{"compound": "La3ScSn2", "space_group": "Immm", "method": "r2SCAN meta-GGA", "remark": "metallic, and in good metals electrons carry most of the heat", "ratio of bulk to shear moduli (K/G)": 1.88, "longitudinal acoustic velocity [km/s]": 3.81, "transverse elastic wave velocity v_t [km/s]": 2.12, "average sound speed v_avg [km/s]": 2.36, "T_Debye [K]": 221, "minimum lattice thermal conductivity [W/m·K]": 0.44}
{"compound": "Bi2 Pb2 Se5", "space_group": "#164", "method": "r2SCAN+rVV10", "ratio of bulk to shear moduli (K/G)": 1.70, "longitudinal acoustic velocity [km/s]": 3.00, "transverse elastic wave velocity v_t [km/s]": 1.73, "average sound speed v_avg [km/s]": 1.92, "T_Debye [K]": 186, "minimum lattice thermal conductivity [W/m·K]": 0.38}
{"compound": "Ba4 Sn1 Te5", "space_group": "#139", "method": "r2SCAN+rVV10", "ratio of bulk to shear moduli (K/G)": 1.83, "longitudinal acoustic velocity [km/s]": 3.33, "transverse elastic wave velocity v_t [km/s]": 1.87, "average sound speed v_avg [km/s]": 2.09, "T_Debye [K]": 180, "minimum lattice thermal conductivity [W/m·K]": 0.33}
{"compound": "GaSn2Bi", "space_group": "P4/mmm", "method": "r2SCAN+rVV10", "remark": "metallic, and in good metals electrons carry most of the heat", "ratio of bulk to shear moduli (K/G)": 6.15, "longitudinal acoustic velocity [km/s]": 2.79, "transverse elastic wave velocity v_t [km/s]": 1.02, "average sound speed v_avg [km/s]": 1.16, "T_Debye [K]": 116, "minimum lattice thermal conductivity [W/m·K]": 0.30}
{"compound": "Bi(SeO3)Cl", "space_group": "P212121", "method": "r2SCAN meta-GGA", "ratio of bulk to shear moduli (K/G)": 1.32, "longitudinal acoustic velocity [km/s]": 2.95, "transverse elastic wave velocity v_t [km/s]": 1.81, "average sound speed v_avg [km/s]": 2.00, "T_Debye [K]": 224, "minimum lattice thermal conductivity [W/m·K]": 0.52}
{"compound": "Ba2 In2 Mg1 P4", "space_group": "#12", "method": "r2SCAN+rVV10", "ratio of bulk to shear moduli (K/G)": 1.85, "longitudinal acoustic velocity [km/s]": 4.33, "transverse elastic wave velocity v_t [km/s]": 2.43, "average sound speed v_avg [km/s]": 2.70, "T_Debye [K]": 273, "minimum lattice thermal conductivity [W/m·K]": 0.59}
{"compound": "Mn3 N1", "space_group": "#182", "method": "r2SCAN meta-GGA", "remark": "metallic, and in good metals electrons carry most of the heat", "ratio of bulk to shear moduli (K/G)": 1.19, "longitudinal acoustic velocity [km/s]": 5.57, "transverse elastic wave velocity v_t [km/s]": 3.51, "average sound speed v_avg [km/s]": 3.86, "T_Debye [K]": 504, "minimum lattice thermal conductivity [W/m·K]": 1.3}
{"compound": "Al1 Au4 Ca2 Zn3", "space_group": "#115", "method": "r2SCAN meta-GGA", "remark": "metallic, and in good metals electrons carry most of the heat", "ratio of bulk to shear moduli (K/G)": 7.89, "longitudinal acoustic velocity [km/s]": 3.18, "transverse elastic wave velocity v_t [km/s]": 1.05, "average sound speed v_avg [km/s]": 1.19, "T_Debye [K]": 131, "minimum lattice thermal conductivity [W/m·K]": 0.40}
{"compound": "Ga2 Mn3 Zn1", "space_group": "#123", "method": "r2SCAN meta-GGA", "remark": "metallic, and in good metals electrons carry most of the heat", "ratio of bulk to shear moduli (K/G)": 1.61, "longitudinal acoustic velocity [km/s]": 4.76, "transverse elastic wave velocity v_t [km/s]": 2.77, "average sound speed v_avg [km/s]": 3.07, "T_Debye [K]": 379, "minimum lattice thermal conductivity [W/m·K]": 0.98}
{"compound": "FrAcS2", "space_group": "R-3m", "method": "r2SCAN+rVV10", "ratio of bulk to shear moduli (K/G)": 1.90, "longitudinal acoustic velocity [km/s]": 3.30, "transverse elastic wave velocity v_t [km/s]": 1.84, "average sound speed v_avg [km/s]": 2.04, "T_Debye [K]": 185, "minimum lattice thermal conductivity [W/m·K]": 0.36}
{"compound": "Y3Se4", "space_group": "C2/m", "method": "r2SCAN+rVV10", "remark": "metallic, and in good metals electrons carry most of the heat", "ratio of bulk to shear moduli (K/G)": 1.49, "longitudinal acoustic velocity [km/s]": 4.39, "transverse elastic wave velocity v_t [km/s]": 2.61, "average sound speed v_avg [km/s]": 2.89, "T_Debye [K]": 287, "minimum lattice thermal conductivity [W/m·K]": 0.60}
{"compound": "As1 C2 Sc6 Se3", "space_group": "#12", "method": "r2SCAN meta-GGA", "remark": "metallic, and in good metals electrons carry most of the heat", "ratio of bulk to shear moduli (K/G)": 1.42, "longitudinal acoustic velocity [km/s]": 6.58, "transverse elastic wave velocity v_t [km/s]": 3.97, "average sound speed v_avg [km/s]": 4.39, "T_Debye [K]": 500, "minimum lattice thermal conductivity [W/m·K]": 1.2}
{"compound": "Mg2CoN2", "space_group": "C2/m", "method": "r2SCAN meta-GGA", "ratio of bulk to shear moduli (K/G)": 1.74, "longitudinal acoustic velocity [km/s]": 6.92, "transverse elastic wave velocity v_t [km/s]": 3.95, "average sound speed v_avg [km/s]": 4.39, "T_Debye [K]": 575, "minimum lattice thermal conductivity [W/m·K]": 1.6}
{"compound": "Ba1 Ga1 Ge1 Rh2", "space_group": "#107", "method": "r2SCAN meta-GGA", "remark": "metallic, and in good metals electrons carry most of the heat", "ratio of bulk to shear moduli (K/G)": 1.53, "longitudinal acoustic velocity [km/s]": 3.98, "transverse elastic wave velocity v_t [km/s]": 2.35, "average sound speed v_avg [km/s]": 2.61, "T_Debye [K]": 281, "minimum lattice thermal conductivity [W/m·K]": 0.63}
{"compound": "Hf1 Rh2 Sn1", "space_group": "#139", "method": "r2SCAN meta-GGA", "remark": "metallic, and in good metals electrons carry most of the heat", "ratio of bulk to shear moduli (K/G)": 2.69, "longitudinal acoustic velocity [km/s]": 4.85, "transverse elastic wave velocity v_t [km/s]": 2.42, "average sound speed v_avg [km/s]": 2.71, "T_Debye [K]": 316, "minimum lattice thermal conductivity [W/m·K]": 0.83}
{"compound": "Cu1 Fe4 Zn5", "space_group": "#123", "method": "r2SCAN meta-GGA", "remark": "metallic, and in good metals electrons carry most of the heat", "ratio of bulk to shear moduli (K/G)": 2.56, "longitudinal acoustic velocity [km/s]": 5.02, "transverse elastic wave velocity v_t [km/s]": 2.55, "average sound speed v_avg [km/s]": 2.85, "T_Debye [K]": 366, "minimum lattice thermal conductivity [W/m·K]": 1.0}